According to LDA, NbSiC2 (space group P63mc) has a volume of the unit cell (8 atoms) of 95.36 Å³.

At the PBEsol level, Ca3MnN3 (space group Cmcm) (remark: not the ground state) shows a volume of the unit cell (Z = 4) of 416.5 Å³.

According to r2SCAN+rVV10, LaNbO3 (space group P21) has a volume of the unit cell (Z = 4) of 279.8 Å³ and a volume per atom of 13.99 Å³.

According to r2SCAN+rVV10, RbGaTe2 (space group C2/m) has a volume of the unit cell of 584.6 Å³ and a number of atoms in the cell of 16.

According to PBE, MnP-type nickel monosilicide (space group Pnma) has a volume of the unit cell (8 atoms) of 97.76 Å³.

At the MS-B86bl level, Sn2Si3C3 (space group Pm) shows a volume of the unit cell (8 atoms) of 121.8 Å³ and a volume per atom of 15.23 Å³.

According to r2SCAN+U, Au2ZrTiO5 (space group Cm) has a volume of the unit cell (Z = 2) of 253.4 Å³.

According to r2SCAN+D3(BJ)-ATM, Sr4SbBiO (space group I4mm) has a volume of the unit cell (Z = 2) of 432.5 Å³.

According to r2SCAN+rVV10, Mg4(SO2)(SO4)4 (space group P21/m) has a volume of the unit cell of 617.8 Å³ and a number of atoms in the cell of 54.

At the PBEsol level, Rh2CdCu3 (space group Cmmm) shows a volume of the unit cell of 159.9 Å³, a number of formula units Z of 2 and a volume per atom of 13.32 Å³.

According to PET-MAD-S 1.6 (machine-learned potential), Cd4ZnS4Se (space group R3m) has a volume of the unit cell (hexagonal axes, 30 atoms) of 744.9 Å³ and a volume per atom of 24.83 Å³.

At the r2SCAN level, ScHfSi (space group P4/nmm) shows a volume of the unit cell of 113.6 Å³ and a number of formula units Z of 2.